Simulation summary

Compound	Space group	System	Functional	Remark	Result	experiment
Na6S7Sn2	#15	-	r²SCAN shifted to the HSE06 gap	-	long-wavelength refractive index 2.04; high-frequency dielectric constant ε∞ 4.15; 589 nm refractive index 2.13; Δn(λ → ∞) 0.056; optical birefringence at 589 nm 0.069; Abbe coefficient 14	-
CoLaS3	#62	-	DFT-r2SCAN	-	G-modulus 50.8 GPa; Young's modulus of elasticity 130 GPa; Poisson ratio 0.28; mass density 5.25 g/cm^3; bulk modulus of elasticity 97.2 GPa; elastic anisotropy index Aᵁ 0.61	-
Cm InGa3N4(010) [wurtzite (11-20)] on P63mc AlN(10-10)	-	-	r²SCAN+rVV10	-	ideal work of separation 1.83 J/m2; shortest interfacial contact distance 1.92 Å; interfacial dipole shift 0.09 eV	-
AgBi2F11	Ibam	-	DFT-r2SCAN	-	Re εr at 633 nm wavelength 3.1; Im(ε) at 633 nm 2.7	-
AuGaNp	#194	Mössbauer hyperfine parameters of 237Np	DFT-r2SCAN	-	isomer shift at Np nuclei (NpAl2 standard) 14 mm/s	-
orthorhombic O3PbZr	-	substitutional Fe impurity at the Zr site	r²SCAN with HSE06 band edges	further charges may be stable	(0/+) donor level above the valence band 0.67 eV; (0/+) donor level below the conduction band 3.18 eV; (-/0) acceptor level above the valence band 0.84 eV; (-/0) acceptor level below the conduction band 3.02 eV; (2-/-) double acceptor level above the valence band 2.79 eV; (2-/-) double acceptor level below the conduction band 1.06 eV	-
CaGa4P4S	#160	-	DFT (LDA)	-	calculated energy band gap 0.74 eV	-
GaNi6Se2	#107	-	DFT-r2SCAN	-	number of electrons in occupied 3d states per Ni atom 8.9; Ni 3d-band center vs. EF (occupied states) -1.95 eV; number of electrons in occupied 4s states per Ga atom 1.3; Ga 4s-band center vs. EF (occupied states) -7.77 eV; number of electrons in occupied 4p states per Ga atom 2.6; Ga 4p-band center vs. EF (occupied states) -4.26 eV	-
Co3PdNi	R3m	(11-20) surface, 7.6 Å film	DFT-r2SCAN	-	N(E) within ~0.2 eV of EF 0.810 states/eV per atom; spin polarization around the Fermi energy -61.29 %; largest atomic spin magnetic moment 2.083 μ_B	-
ScHfPt	Pnma	-	DFT-r2SCAN	-	N(EF) 0.55 per eV per atom	-
Ag2SiTe4Zn	#121	-	SevenNet-l3i5 (machine-learned potential)	-	volume 30.8 Å³ per atom	-
IrMoNi2	#62	-	DFT-r2SCAN	-	unscreened Drude ħω_p 3.11 eV; minimum Drude plasma frequency over polarization directions 2.52 eV; solar absorptance at zero transmittance 34 %; luminous transmittance of a 10 nm thick film 8 %; hyperbolic spectral bandwidth Δ(ħω) 0.00 eV; average interband ε₂ between 800 and 2500 nm 62	-
CMn6NZn2	#123	-	DFT-r2SCAN	-	second-order elastic constant C11 235 GPa; second-order elastic constant C12 56.9 GPa; second-order elastic constant C13 52.6 GPa; second-order elastic constant C33 272 GPa; second-order elastic constant C44 67.2 GPa; second-order elastic constant C66 74.9 GPa	-
Cu2HfSn2Y	#164	-	DFT-r2SCAN	-	Vzz at the Y nucleus -5.32 ×10²¹ V/m²; Y-site field-gradient asymmetry parameter 0.00; Vzz at the Hf nucleus -6.18 ×10²¹ V/m²; Hf-site field-gradient asymmetry parameter 0.00; modulus of the hafnium nuclear quadrupole coupling e²Qq/h 503 MHz; Hf NQR frequency ν_NQR (highest line) 108 MHz	-
Ca2GaIn	#225	-	DFT-r2SCAN	-	number of electrons in occupied 4p states per Ga atom 2.7; Ga 4p-band center vs. EF (occupied states) -1.52 eV	-
Br5Cs2GeLi	#36	-	r²SCAN+rVV10	-	energy above the convex hull 46 meV per atom; E_coh per atom 3.11 eV atom⁻¹; mass density 3.98 g/cm^3	-
Bi2CaMnO6	#146	-	DFT-HSE06	-	calculated smallest direct band-gap energy Eg,dir 2.92 eV; calculated electronic band gap Eg with SOC included 2.74 eV	-
BaPt2YZn2	#164	-	DFT-r2SCAN	-	volume 23.0 Å³ per atom	-
Cu2MgSe4Sn	#121	-	DFT-r2SCAN	-	mass density 5.07 g/cm^3; E_coh per atom 3.47 eV atom⁻¹	density = 5.197 g/cm³ (tetragonal, X-ray density)
AgCl5NdRb	#15	-	r²SCAN+rVV10 shifted to the HSE06 gap	-	long-wavelength refractive index 1.72; high-frequency dielectric constant ε∞ 2.95; 589 nm refractive index 1.75; Δn(λ → ∞) 0.036; optical birefringence at 589 nm 0.042; Abbe coefficient 34	-
LaZn	Pmma	-	DFT-r2SCAN	-	modulus of the zinc nuclear quadrupole coupling e²Qq/h 1.50 MHz; Zn NQR frequency ν_NQR (highest line) 0.414 MHz	-
Au	Fm-3m	Ir substituting for Au, 1 in 27	optPBE-vdW	doubtful	N(E) within ~0.4 eV of EF 0.318 states/eV per atom	-
Al2C2O2ScY	#166	-	DFT-r2SCAN	-	mass density 4.05 g/cm^3; energy relative to the most stable decomposition products 21 meV per atom; E_coh per atom 6.42 eV atom⁻¹	-
Ga3RuZr2	#194	-	DFT-r2SCAN	-	logarithmic volume derivative of the magnetic moment 0.93; bulk modulus of elasticity 150 GPa	-
PTiV	#62	-	r²SCAN+rVV10	-	bulk modulus B0 200 GPa	-
Ba2S4V	#11	(0 1 0) surface plane, a half layer of S termination above Ba2VS2 and 2 S, from the bulk band edges	r²SCAN+rVV10	-	E_vac − E_VBM 4.33 eV	-
Ag7Cu	#123	-	vdW-DF-cx	doubtful: it includes the strain energy of another functional's geometry	formation enthalpy 0.03 eV atom⁻¹	-
Ru3Ta4V	#47	-	DFT-r2SCAN	-	Ta-5d N(EF) per eV per Ta atom 0.41; V-3d N(EF) per eV per V atom 0.50; Ru-4d N(EF) per eV per Ru atom 0.52	-
LaNi2O4	#15	-	r²SCAN+U	-	mean Bader atomic volume of lanthanum 17.3 Å³; mean Bader atomic volume of nickel 9.6 Å³; mean Bader atomic volume of oxygen 11.9 Å³	-
La2SrTe4	#122	-	r²SCAN and r²SCAN+rVV10	signs depend on the cell's orientation	lattice contribution to the linear electro-optic coefficient r41 -0.50 pm/V; lattice contribution to the linear electro-optic coefficient r63 0.10 pm/V	-
AgAlAuMg	#216	-	DFT-r2SCAN	-	G-modulus 34.4 GPa; Young's modulus of elasticity 93.0 GPa; Poisson ratio 0.35; mass density 8.88 g/cm^3; bulk modulus of elasticity 105 GPa; elastic anisotropy index Aᵁ 3.5	-
ScFePd4Ga2	P4/mmm	-	DFT-r2SCAN	-	first-neighbor distance r(Fe–Pd) 2.64 Å; first-neighbor distance r(Pd–Ga) 2.64 Å; first-neighbor distance r(Sc–Pd) 2.74 Å	-